Computed values

compound; space group; theory; result
Hf4Al3Pb; #25; PBEsol; magnetic moment per formula unit 0.00 μB
Ti4Cr3Mn5; Amm2; r2SCAN; net moment per formula unit 0.00 μB